Calculated properties

compound & space group & system & theory & remark & result \\
\hline
BaCaRh4 & F-43m & - & DFT (r2SCAN) & - & Drude plasma energy ħΩ_p 4.32 eV; rms band velocity at the Fermi level 4.05 ×10⁵ m/s; ρλ 13.2 ×10⁻¹⁶ Ω m²; degree of transport spin polarisation 33 % \\
Ir6ZrMg5 & No. 65 & - & DFT (r2SCAN) & - & Zr 4d PDOS at EF (states/eV/Zr atom) 0.30; Ir 5d PDOS at EF (states/eV/Ir atom) 0.40 \\
orthorhombic-II HfO2 & - & - & DFT (r2SCAN) & - & square root of the a-axis mean-square displacement of Hf at 298 K 0.053 angstrom; r.m.s. amplitude of vibration of hafnium parallel to the b axis at 298 K 0.055 angstrom; square root of the c-axis mean-square displacement (MSD) of Hf at 298 K 0.054 angstrom; square root of the a-axis mean-square displacement of O at 298 K 0.067 angstrom; r.m.s. amplitude of vibration of oxygen parallel to the b axis at 298 K 0.072 angstrom; square root of the c-axis mean-square displacement (MSD) of O at 298 K 0.066 angstrom \\
La2OS2 & No. 14 & - & DFT (r2SCAN) & - & calculated Eg (direct) 2.82 eV \\
Zn2ScSi2 & No. 12 & - & DFT (r2SCAN) & - & EFG tensor eigenvalue Vzz for Sc 3.63 ×10²¹ V/m²; asymmetry parameter η of the Sc EFG tensor 0.31; magnitude of CQ(Sc) 19.3 MHz; highest Sc NQR frequency 4.10 MHz; EFG tensor eigenvalue Vzz for Zn 5.62 ×10²¹ V/m²; asymmetry parameter η of the Zn EFG tensor 0.39 \\
Bi4Te3Se3 & No. 160 & p-type conduction & HSE06 with spin–orbit coupling & - & Seebeck coefficient (1e+20 cm⁻³ doping, 900 K) 186 uV/K; Seebeck coefficient (1e+21 cm⁻³ doping, 900 K) 93 uV/K \\
GaHf4C2Te & No. 187 & - & DFT (r2SCAN) & - & Drude plasma energy ħΩ_p 3.40 eV; rms band velocity at the Fermi level 6.23 ×10⁵ m/s; ρλ 27.5 ×10⁻¹⁶ Ω m²; minimum plasma frequency 1.86 eV; ωp,max 3.95 eV; resistivity–mean free path product along the best axis 21.0 ×10⁻¹⁶ Ω m² \\
zinc-blende GaN & No. 216 & - & derived from G₀W₀@HSE06 & - & G₀W₀ quasiparticle gap opening relative to HSE06 0.65 eV \\
GaNi5P & No. 123 & (100) plane strained biaxially by -2% & DFT (r2SCAN) & - & cell volume per atom 11 Å³ per atom \\
WGdO4Br & No. 2 & 300 K & DFT (r2SCAN) & - & ω at 90% κph accumulation 271 cm^-1 \\
Sn2Pb3ZnTe6 & No. 12 & - & PET-OMAD-S (machine-learned potential) & without LO-TO splitting & ω_max(Γ) 119 cm^-1 \\
rhombohedral UCaO4 & - & - & DFT (r2SCAN) & - & U 6d PDOS per atom integrated over occupied states 1.6; centre of gravity of the occupied U 6d states with respect to the top of the valence band -3.27 eV; U 5f PDOS per atom integrated over occupied states 2.5; centre of gravity of the occupied U 5f states with respect to the top of the valence band -1.47 eV; O 2p PDOS per atom integrated over occupied states 4.7; centre of gravity of the occupied O 2p states with respect to the top of the valence band -1.89 eV \\
VCa3N3 & No. 63 & p-type conduction & HSE06 with spin–orbit coupling & - & Seebeck coefficient (1e+18 cm⁻³ doping, 300 K) 749 uV/K; Seebeck coefficient (1e+19 cm⁻³ doping, 300 K) 551 uV/K; Seebeck coefficient (1e+20 cm⁻³ doping, 300 K) 351 uV/K; Seebeck coefficient (1e+21 cm⁻³ doping, 300 K) 144 uV/K \\
Sn3Zn5Sr2 & No. 72 & - & DFT (r2SCAN) & - & density of electronic states at εF 0.27 per eV per atom \\
In2Sr8Ba & No. 12 & - & DFT (r2SCAN) & - & formation enthalpy -0.2 eV per atom \\
CsZn2BO3Cl2 & No. 155 & n-type conduction & r²SCAN with spin–orbit coupling & - & Seebeck coefficient (1e+18 cm⁻³ doping, 300 K) -402 uV/K; Seebeck coefficient (1e+19 cm⁻³ doping, 300 K) -211 uV/K; Seebeck coefficient (1e+20 cm⁻³ doping, 300 K) -68 uV/K \\
Ta2Li16ON8(10-14) slab & No. 148 & outermost layer Li2N, subsurface Li, from the bulk band edges & DFT (r2SCAN) & - & E_vac − E_VBM 4.0 eV \\
Al5RhMg & No. 123 & - & DFT (r2SCAN) & - & EFG tensor eigenvalue Vzz for Mg 0.21 ×10²¹ V/m²; asymmetry parameter η of the Mg EFG tensor 0.00; magnitude of CQ(Mg) 1.01 MHz; highest Mg NQR frequency 0.302 MHz; EFG tensor eigenvalue Vzz for Rh 2.95 ×10²¹ V/m²; asymmetry parameter η of the Rh EFG tensor 0.00 \\
Sc4CoCu2Zn & R-3m & - & DFT (r2SCAN) & - & Sc–Co nearest-neighbor distance 2.71 angstrom; Sc–Cu nearest-neighbor distance 2.74 angstrom; Sc–Zn nearest-neighbor distance 2.84 angstrom \\
Mg2SrO3 & P-3m1 & - & DFT-PBEsol & - & directionally averaged hole effective mass (harmonic mean) 0.800 m0; GH 76.22 GPa; VRH Young's modulus 190.3 GPa; second-order elastic constant C11 212.3 GPa; second-order elastic constant C12 85.75 GPa \\
YMgAg & P-62m & - & DFT (r2SCAN) & without LO-TO splitting & ω_max(Γ) 253 cm^-1 \\
Al3TiZr2 & No. 194 & - & DFT (r2SCAN) & - & avg. Bader charge (Zr) 0.98 e; avg. Bader charge (Ti) 0.62 e; avg. Bader charge (Al) -0.86 e \\
Fm-3m Ni(100) on Pca21 ZrO2(110), fit 2 & - & - & r²SCAN+rVV10 & - & shortest interatomic distance across the interface 1.88 angstrom; interface dipole barrier 1.25 eV \\
La2PdZnAs2O2 & P-4m2 & Sn substituting for As, 1 in 8 & DFT (r2SCAN) & - & near-Fermi-level density of states (DOS, window half-width ≈ 0.4 eV) 0.312 states/eV per atom \\